compound; symmetry; theory; result
TiRuRhIr; Pmmm; DFT (r2SCAN); "unscreened Drude plasma frequency ħω_p 6.72 eV; minimum unscreened ħω_p over polarizations 6.34 eV; lowest-energy plasmon 12.01 eV; solar absorptivity of the opaque material 32 %; visible light transmittance of a 10 nm film 9 %; bandwidth of hyperbolic dispersion 0.00 eV"
PbYInCl6; P-31c; hybrid DFT (HSE06); "theoretical direct gap Eg^dir 4.32 eV; theoretical energy gap including spin-orbit interaction 3.58 eV; theoretical lowest direct bandgap including spin-orbit interaction 3.64 eV"
VSb2Se4; C2/m; r2SCAN+rVV10; "elastic shear modulus 11.7 GPa; elastic modulus (E) 30.6 GPa; Poisson ratio 0.31; calculated density 5.54 g/cm³; modulus of hydrostatic compression 22.1 GPa; AU 10"
ZrNbMoIr; F-43m; DFT (PBEsol); Debye temperature ΘD from the average sound velocity 380.7 K